1. Zr$_3$ON in R32: DFT (PBEsol) DOS within ~0.2 eV of E$_F$ 0.437 states/eV per atom, shear modulus (VRH average) 115.5 GPa, E$_{Hill}$ 290.9 GPa, stiffness matrix element C11 360.8 GPa, stiffness matrix element C12 108.5 GPa, stiffness matrix element C13 133.1 GPa